Crystal  Symmetry  Method  Remark  Result
GaAl3S6  R-3  SevenNet-l3i5 (machine-learned potential)  -  volume of the unit cell (hexagonal axes, 30 atoms) 554.1 Å³
tetragonal Hf$_3$ZrO$_8$  No. 115  PBE  -  unit-cell volume 136.3 Å³; number of formula units Z 1; volume per atom 11.36 Å³
orthorhombic ZrTiGe$_2$O$_8$  No. 71  PBEsol  -  unit cell volume 252.6 Å³; number of formula units Z 2
tetragonal TaVSi$_2$As$_2$  No. 99  PET-OMAD-S (machine-learned potential)  -  unit cell volume 89.75 Å³; number of atoms in the cell 6; volume per atom 14.96 Å³
tetragonal Sc$_2$VIr$_5$B$_2$  No. 127  r2SCAN  -  unit-cell volume 269.0 Å³; number of atoms in the cell 20; volume per atom 13.45 Å³
rocksalt LiCl  -  PBE  -  volume of the unit cell (8 atoms) 136.2 Å³; volume per atom 17.02 Å³
orthorhombic Ba$_2$Fe$_4$S$_3$Se$_3$  No. 38  PBEsol  doubtful  cell volume V 487.6 Å³; number of formula units Z 2
PtRh  P-6m2  AM05  -  conventional cell volume 28.50 Å³; number of formula units Z 1
orthorhombic Zr$_3$Pd$_4$Si$_4$  No. 71  HSE06  -  conventional cell volume (Z = 2) 352.5 Å³
trigonal Zr$_2$MoN$_3$  No. 164  PET-OMAD-S (machine-learned potential)  -  unit cell volume 66.54 Å³; number of atoms in the cell 6
orthorhombic CaYIr$_2$Ga  No. 44  PET-OMAD-S (machine-learned potential)  -  conventional cell volume (10 atoms) 197.1 Å³; volume per atom 19.71 Å³
orthorhombic HfO$_2$  No. 61  r2SCAN  -  unit cell volume 313.2 Å³; number of atoms in the cell 24
orthorhombic La$_3$NbO$_7$  No. 63  PBE  -  volume of the unit cell 669.0 Å³; number of atoms in the cell 44
trigonal AgZn$_3$ScSe$_5$  No. 156  r²SCAN+rVV10  -  unit cell volume (Z = 8) 1770 Å³; volume per atom 22.12 Å³
cubic SrPt$_4$Sn  No. 216  PBEsol  -  unit cell volume (24 atoms) 446.8 Å³; volume per atom 18.62 Å³
alpha-NaFeO2-type SrHfN$_2$  -  r2SCAN  -  unit cell volume (hexagonal axes, Z = 3) 171.2 Å³
monoclinic CuSi$_2$P$_2$  No. 8  r2SCAN  -  unit-cell volume (Z = 4) 363.0 Å³
C17H12N2O3  Cc  r²SCAN+rVV10  -  unit-cell volume (136 atoms) 1258 Å³
SrBC₂  C2/m, No. 12  r²SCAN+rVV10  -  cell volume V (Z = 8) 437.4 Å³; volume per atom 13.67 Å³
trigonal SnPtSe$_4$  No. 164  rVV10  -  volume of the conventional unit cell 145.5 Å³; number of atoms in the cell 6; volume per atom 24.25 Å³
MnInAl₂Zn₂S₈  C2/m, #12  PET-OMat-S (machine-learned potential)  -  cell volume (28 atoms) 536.3 Å³; volume per atom 19.15 Å³
Ti9O  C2/m  PBE  -  unit-cell volume 319.8 Å³; number of formula units Z 2
α-ThSi2-type CaSi$_2$  -  PBEsol+D3(BJ)  -  cell volume V (12 atoms) 230.8 Å³
hexagonal LiVTe$_2$  No. 187  PBEsol  -  cell volume V (Z = 4) 337.6 Å³; volume per atom 21.10 Å³
trigonal InAl$_3$N$_3$As  No. 156  HSE06  -  cell volume (Z = 1) 113.9 Å³
hexagonal HfZr$_6$Bi$_2$  No. 189  r2SCAN  -  cell volume 214.4 Å³; number of atoms in the cell 9
hexagonal Mo$_5$WH$_6$  No. 189  r2SCAN  -  unit cell volume 104.6 Å³; number of formula units Z 1
tetragonal NaAlTe$_2$  No. 122  PET-OMat-S (machine-learned potential)  doubtful: it relaxed to a cell whose proportions differ from the given one's by over 8%  cell volume (16 atoms) 560.4 Å³
tetragonal Pb$_2$GaVO$_6$  No. 123  PET-MAD-S 1.6 (machine-learned potential)  -  conventional cell volume (10 atoms) 117.1 Å³; volume per atom 11.71 Å³
tetragonal YNiRu$_2$C  No. 123  r2SCAN  -  unit cell volume (Z = 1) 67.75 Å³
monoclinic SrAlTaO$_5$  No. 15  r²SCAN+rVV10  -  unit cell volume 420.5 Å³; number of atoms in the cell 32
tetragonal ErSF  No. 129  r2SCAN  -  unit cell volume 93.66 Å³; number of atoms in the cell 6